First-principles data

Formula; Symmetry; Method; Remark; Result
BaRu2Xe5F22; Fmmm; r²SCAN; -; "electron density-of-states effective mass 13 m_0; effective conduction band density of states (300 K) 1.2e+21 per cm³; energy of the next same-spin conduction band above the lowest conduction band 0.00 eV; spin splitting between the conduction band edges 1.12 eV; valence-band hole effective mass 11 m_0; DOS effective mass m*_DOS (holes) 6.6 m_0"
AlGaN2(0001)–TaIr interface; -; r²SCAN; -; interfacial energy 1.72 J m-2
YZrFe10; Pmmm; r²SCAN; -; theoretical energy band gap 0.0 eV
YNi2Al5; I4/mmm; r²SCAN; -; "imaginary part of the interband dielectric function at 3 eV 18; imaginary part of the interband dielectric function at 5 eV 9.0"
rutile iron(II) fluoride; -; time-dependent r2SCAN; -; main EELS peak energy (TDDFT) 23.8 eV
bismuth triborate; Pca21; r²SCAN; -; "m*_h,∥c 0.96 m_0; hole effective mass along [010] 1.9 m_0"
cesium hexafluorotitanate; Fm-3m; r²SCAN; -; "electron density-of-states effective mass 33 m_0; effective conduction band density of states (300 K) 4.7e+21 per cm³; energy separation to the next conduction band 0.00 eV; energy separation between the two highest valence bands 0.00 eV"
ordered In0.5Ga0.5Te; I4/mcm; SevenNet-0 (machine-learned potential); -; V/N 32 Å^3/atom
TbZnSbO; P4/nmm; PBEsol, with the gap widened to HSE06's; 4f levels left out; "electronic part of the relative permittivity after widening the bandgap to that of HSE06 11.5; ε_static (E_g widened to the HSE06 value) 30.4"
CsCd4Sb3; P4/mmm; r2SCAN+rVV10; -; "Sb 5p orbital occupancy per atom 4.5; E_F-referenced center of mass of the occupied Sb 5p partial DOS -2.34 eV"
HfCu4Si2; P42/mnm; r²SCAN; -; mean imaginary part of the interband dielectric function from 800 to 2500 nm 38
La2NiPtN; P4/mmm; r²SCAN; -; "Ni spin moment magnitude (with SOC) 0.41 μB; net spin moment with SOC 0.59 μB per formula unit"